DFT results

Compound  Space group  System  Theory  Remark  Result  measured
Y2TiIr4Si3  P-4m2  -  r²SCAN  -  reflectivity for light of wavelength 450 nm 48 %; reflectivity for light of wavelength 550 nm 44 %; reflectivity for light of wavelength 633 nm 45 %; reflectivity for light of wavelength 650 nm 46 %  -
CrCl3  C2/m  -  SCAN  -  local spin moment on Cr 2.66 μB  CrCl3 (vacancy-ordered CdCl2 type): ordered moment 3 μB (for Cr)
Ba1 Cu1 Si3 Y1  Fmmm, no. 69  -  r²SCAN  -  N(EF) 0.46 per eV per atom  -
Cu1 Ge2 P3  Cc, no. 9  -  r²SCAN  -  ωLO,max 405 cm^-1  -
F7 K1 Mo1  R3, no. 146  -  HSE  -  theoretical E_gap 5.33 eV  -
Ti2MoC3  Pnma  -  r²SCAN  metallic, and in good metals electrons carry most of the heat  K/μ 1.36; longitudinal acoustic velocity 9.55 km/s; vt 5.82 km/s; vm 6.43 km/s; Debye temperature θD 884 K; κL,min 2.5 W m-1 K-1  -
As4 Ga4 Hg1 S1  R3m, no. 160  free holes  HSE06 with spin–orbit coupling  -  maximum PF/τ at 300 K 5.0 ×10¹⁰ W/(m K² s)  -
CaIn2O4  P21/m  -  rMS-RPBEl  -  me* 0.33 m₀  -
As1 O3 Tl1  R-3, no. 148  -  r2SCAN+rVV10  -  11 component of the elastic stiffness tensor in Voigt notation 190 GPa; 12 component of the elastic stiffness tensor in Voigt notation 71.9 GPa; 13 component of the elastic stiffness tensor in Voigt notation 13.2 GPa; 33 component of the elastic stiffness tensor in Voigt notation 19.8 GPa; 44 component of the elastic stiffness tensor in Voigt notation 21.9 GPa; 14 component of the elastic stiffness tensor in Voigt notation 4.5 GPa  -
C1 Co1 Zr1  P-62m, no. 189  -  r²SCAN  -  incompressibility 235 GPa  -
Ni1 Ti2 V2  I4/mmm, no. 139  -  r²SCAN  -  small-sphere absorption in water over the 400–700 nm range 13 μm²/μm³; small-sphere absorption in water over the 700–1350 nm range 4.1 μm²/μm³  -
Al2CS  I-42d  -  SevenNet-l3i5 (machine-learned potential)  -  mean atomic volume 15.6 Å³ per atom  -
Hf1 Ir6 Ru1  P4/mmm, no. 123  -  r²SCAN  -  mean Bader charge on hafnium atoms 1.88 e; mean Bader charge on ruthenium atoms 0.43 e; mean Bader charge on iridium atoms -0.38 e  -
B1 H4 Na1  P4_2/nmc, no. 137  -  r²SCAN  -  formation enthalpy -0.38 eV per atom  B1 H4 Na1 (Fm-3m): formation enthalpy -188.6 kJ/mol (298 K)
SrCuZnGa  R3m  -  r²SCAN  -  incompressibility 54 GPa  -
Mo1 Ni1 Ti4  P4/mmm, no. 123  neutral V(Ni) defect, 24-atom supercell  N12  -  average DOS within approximately ±0.4 eV of the Fermi level 1.550 states/eV per atom  -
Cd4 S6 Si1  Cc, no. 9  -  r²SCAN  -  electron occupation of the 4d subshell per cadmium atom 10; occupied Cd 4d band center relative to the valence band maximum -7.53 eV; electron occupation of the 3p subshell per silicon atom 2.2; electron occupation of the 3p subshell per sulfur atom 5.0; occupied S 3p band center relative to the valence band maximum -2.01 eV  -
N2 O1 Si2  Cmc2_1, no. 36  -  vdW-DF  -  theoretical E_gap 5.47 eV  -
In1 Se2 Ta1  P-6m2, no. 187  -  r²SCAN  -  resistivity–mean free path product along the worst axis 34.4 ×10⁻¹⁶ Ω m²  -
Ba2Pt2Ag  Immm  -  r²SCAN  -  mean atomic volume 26.3 Å³ per atom  -
Ti2GaN  R-3m  -  HISS  -  mean atomic volume 12.6 Å³ per atom  -
Cs1 F6 I1  R-3, no. 148  -  HSE06+BSE  -  median energy of optical excitations 9.294 eV  -
Al1 Au1 Pt2  P4/mmm, no. 123  in the Pt2CuAl lattice  MACE-MPA-0 (machine-learned potential)  without LO-TO splitting  highest-frequency Γ mode without LO–TO splitting 264 cm^-1  -
Y2NiPt3Ga2  P3m1  -  r²SCAN  -  electron occupation of the 4s subshell per gallium atom 1.2; centre of gravity of the occupied Ga 4s states with respect to the Fermi energy -7.11 eV; electron occupation of the 4p subshell per gallium atom 2.3; centre of gravity of the occupied Ga 4p states with respect to the Fermi energy -3.49 eV  -